Calculated properties

| Compound | Space group | Theory | Result |
|---|---|---|---|
| H₂LiN | P4₂/ncm | PBE+D3 | volume of the conventional unit cell (Z = 4) 111.0 Å³ |
| N₂SnZn | P-6m2 | r2SCAN+D3(BJ)-ATM | volume of the conventional unit cell 58.49 Å³; number of formula units Z 1 |
| C₂Ge₂HfSi₃ | P3m1 | LDA | volume of the conventional unit cell 233.0 Å³; number of atoms in the cell 16 |
| AgAlSc₂ | Cmcm | PBEsol | volume of the conventional unit cell 308.0 Å³; number of formula units Z 4; volume per atom 19.25 Å³ |
| Ba₃Si₄Zn₂ | C2/m | r2SCAN | volume of the conventional unit cell (Z = 2) 472.0 Å³ |
| GeHLaPt | I4₁md | PBE | volume of the conventional unit cell (Z = 4) 281.9 Å³ |
| AsBa₂CuP | Cmc2₁ | r2SCAN+rVV10 | volume of the conventional unit cell (Z = 4) 583.2 Å³ |
| PbBrI | C2/m | rVV10 | volume of the conventional unit cell (Z = 4) 470.3 Å³ |
| Pb3SnS4 | C2/m | BEEF-vdW | volume of the conventional unit cell (Z = 2) 436.6 Å³ |
| IrTa | Cmcm | r2SCAN | volume of the conventional unit cell (8 atoms) 131.2 Å³ |
| Co₄Ni₄Pt | I4/mmm | r2SCAN | volume of the conventional unit cell 201.6 Å³; number of formula units Z 2 |
| Hg₂MgS₅Zn₂ | C222₁ | PBEsol | volume of the conventional unit cell 890.3 Å³; number of formula units Z 4 |